crystal, symmetry, case, theory, result
CuAu2SbTe4, I-42m, element: Te, "r2SCAN+rVV10, harmonic", "ω_upper/ω_lower of the lowest phonon gap (r2SCAN, 1 if none) 1.15; zero-point vibrational energy (ZPVE) from the r2SCAN meta-GGA 18.5 meV per atom; entropy of lattice vibrations at 298 K at the r2SCAN level 390.4 J/(mol K); tellurium phonon band centre ωav (r2SCAN) 108 cm⁻¹; Te-sublattice mean force constant at the r2SCAN level 107 N/m; one-dimensional root-mean-square displacement of tellurium at 0 K from r2SCAN 0.0434 angstrom"
Ba5Ag4Zn, P4/mmm, -, r²SCAN, distance to the convex hull 40 meV per atom; crystal binding energy relative to isolated atoms 2.53 eV atom⁻¹; electronic density of states at the Fermi level N(EF) 0.91 per eV per atom; unenhanced Sommerfeld coefficient γ 21.4 mJ/(mol K²); mass density 5.79 g/cc
TiPd3Au, P-1, -, r²SCAN, distance to the convex hull 62 meV per atom; crystal binding energy relative to isolated atoms 4.56 eV atom⁻¹; electronic density of states at the Fermi level N(EF) 0.44 per eV per atom; unenhanced Sommerfeld coefficient γ 5.15 mJ/(mol K²); mass density 12.16 g/cc; formation energy per atom including spin-orbit coupling -0.484 eV atom⁻¹
YTaB4, P6/mmm, -, r²SCAN, distance to the convex hull 0.0 meV per atom; crystal binding energy relative to isolated atoms 6.93 eV atom⁻¹; electronic density of states at the Fermi level N(EF) 0.15 per eV per atom; unenhanced Sommerfeld coefficient γ 2.10 mJ/(mol K²); mass density 8.39 g/cc; formation energy per atom including spin-orbit coupling -0.786 eV atom⁻¹
LuCuO3, R-3c, -, PBEsol+DMFT, Sommerfeld coefficient γ 4.405 mJ/(mol K²)
Mg3SeS2, Immm, -, r²SCAN, S_vib at 50 K 8.4 J/(mol K); S_vib at 100 K 42.6 J/(mol K); S_vib at 200 K 114.6 J/(mol K); S_vib at 298 K 166.8 J/(mol K); S_vib at 600 K 266.4 J/(mol K); S_vib at 1000 K 342.0 J/(mol K)
Hf5RuRh4, P4/mmm, -, r²SCAN, distance to the convex hull 58 meV per atom; crystal binding energy relative to isolated atoms 6.86 eV atom⁻¹; electronic density of states at the Fermi level N(EF) 0.78 per eV per atom; unenhanced Sommerfeld coefficient γ 18.4 mJ/(mol K²); mass density 13.61 g/cc; formation energy per atom including spin-orbit coupling -0.879 eV atom⁻¹
WNbCSn, P-3m1, -, PBEsol+DMFT, Sommerfeld coefficient γ 5.744 mJ/(mol K²)
TiRhAu2, P4/nmm, -, r²SCAN, distance to the convex hull 0.0 meV per atom; crystal binding energy relative to isolated atoms 4.74 eV atom⁻¹; electronic density of states at the Fermi level N(EF) 0.62 per eV per atom; unenhanced Sommerfeld coefficient γ 5.88 mJ/(mol K²); mass density 14.16 g/cc; formation energy per atom including spin-orbit coupling -0.521 eV atom⁻¹
Nb4C2AsP, P-6m2, -, r²SCAN, distance to the convex hull 6 meV per atom; crystal binding energy relative to isolated atoms 6.72 eV atom⁻¹; electronic density of states at the Fermi level N(EF) 0.35 per eV per atom; unenhanced Sommerfeld coefficient γ 6.56 mJ/(mol K²); mass density 7.43 g/cc
ordered Mg0.75Cd0.25O, Pmmm, -, r²SCAN, heat capacity Cv at 50 K 3.4 J/(mol K); heat capacity Cv at 100 K 14.0 J/(mol K); heat capacity Cv at 200 K 31.4 J/(mol K); heat capacity Cv at 298 K 39.6 J/(mol K); heat capacity Cv at 600 K 47.0 J/(mol K); heat capacity Cv at 1000 K 48.8 J/(mol K)
ZrTiAuN, Cmcm, -, r²SCAN, distance to the convex hull 0.0 meV per atom; crystal binding energy relative to isolated atoms 5.98 eV atom⁻¹; electronic density of states at the Fermi level N(EF) 0.31 per eV per atom; unenhanced Sommerfeld coefficient γ 2.96 mJ/(mol K²); mass density 9.94 g/cc; formation energy per atom including spin-orbit coupling -1.357 eV atom⁻¹
Hf2Nb4C3S3, C2/c, -, r²SCAN, distance to the convex hull 0.0 meV per atom; crystal binding energy relative to isolated atoms 6.99 eV atom⁻¹; electronic density of states at the Fermi level N(EF) 0.29 per eV per atom; unenhanced Sommerfeld coefficient γ 8.2 mJ/(mol K²); mass density 8.40 g/cc; formation energy per atom including spin-orbit coupling -1.139 eV atom⁻¹
zinc nitrate (Zn(NO3)2), R-3, -, r²SCAN, heat capacity Cv at 50 K 31.5 J/(mol K); heat capacity Cv at 100 K 75.6 J/(mol K); heat capacity Cv at 200 K 114.3 J/(mol K); heat capacity Cv at 298 K 137.7 J/(mol K); heat capacity Cv at 600 K 183.6 J/(mol K); heat capacity Cv at 1000 K 206.1 J/(mol K)
La2Co2In2C, C2/m, -, r²SCAN, distance to the convex hull 112 meV per atom; crystal binding energy relative to isolated atoms 4.56 eV atom⁻¹; electronic density of states at the Fermi level N(EF) 0.65 per eV per atom; unenhanced Sommerfeld coefficient γ 10.64 mJ/(mol K²); mass density 7.23 g/cc
RhAg2Cu2Al5, Cm, -, PBEsol+DMFT, Sommerfeld coefficient γ 6.55 mJ/(mol K²)
TiNi4Al5, P4/mmm, -, r²SCAN, distance to the convex hull 11 meV per atom; crystal binding energy relative to isolated atoms 4.76 eV atom⁻¹; electronic density of states at the Fermi level N(EF) 0.48 per eV per atom; unenhanced Sommerfeld coefficient γ 11.3 mJ/(mol K²); mass density 5.51 g/cc
Ti5CoRh4, P4/mmm, -, r²SCAN, distance to the convex hull 16 meV per atom; crystal binding energy relative to isolated atoms 5.71 eV atom⁻¹; electronic density of states at the Fermi level N(EF) 0.76 per eV per atom; unenhanced Sommerfeld coefficient γ 17.8 mJ/(mol K²); mass density 8.14 g/cc
ZnGaAlO4, Imma, -, r²SCAN, V(300 K) 9.97 Å^3/atom; crystal density (300 K) 5.38 g/cc; bulk modulus without zero-point or thermal effects 204 GPa; incompressibility at 0 K 198 GPa; incompressibility at 300 K 196 GPa; Cp(300 K) 126.7 J/(mol K)
Nb2Ni3Si, P63/mmc, -, r²SCAN, distance to the convex hull 9 meV per atom; crystal binding energy relative to isolated atoms 5.75 eV atom⁻¹; electronic density of states at the Fermi level N(EF) 0.59 per eV per atom; unenhanced Sommerfeld coefficient γ 8.34 mJ/(mol K²); mass density 8.35 g/cc
Sr2PdAlGa2, P-6m2, -, PBEsol+DMFT, Sommerfeld coefficient γ 8.208 mJ/(mol K²)
GdScGe, I4/mmm, -, r²SCAN, distance to the convex hull 21 meV per atom; crystal binding energy relative to isolated atoms 4.82 eV atom⁻¹; electronic density of states at the Fermi level N(EF) 0.44 per eV per atom; unenhanced Sommerfeld coefficient γ 3.12 mJ/(mol K²); mass density 6.45 g/cc
TiTaMnFe, P4mm, -, r²SCAN, distance to the convex hull 35 meV per atom; crystal binding energy relative to isolated atoms 5.28 eV atom⁻¹; electronic density of states at the Fermi level N(EF) 0.28 per eV per atom; unenhanced Sommerfeld coefficient γ 2.60 mJ/(mol K²); mass density 10.43 g/cc; formation energy per atom including spin-orbit coupling -0.152 eV atom⁻¹
MgHfPtZn, F-43m, -, r²SCAN, distance to the convex hull 26 meV per atom; crystal binding energy relative to isolated atoms 4.49 eV atom⁻¹; electronic density of states at the Fermi level N(EF) 0.48 per eV per atom; unenhanced Sommerfeld coefficient γ 4.56 mJ/(mol K²); mass density 11.4 g/cc; formation energy per atom including spin-orbit coupling -0.679 eV atom⁻¹